When strontium platinum oxide (Sr3PtO6) (space group R-3) is calculated with r2SCAN, the vibrational entropy (50 K) is 20 J/(mol K), the vibrational entropy (100 K) is 68 J/(mol K), the vibrational entropy (200 K) is 162 J/(mol K), the vibrational entropy (298 K) is 239 J/(mol K), the vibrational entropy (600 K) is 396 J/(mol K) and the vibrational entropy (1000 K) is 519 J/(mol K).